Simulation summary

* Sr2CaAlO4F (space group Fmmm): DFT-r2SCAN total magnetic moment 0.00 μB/formula unit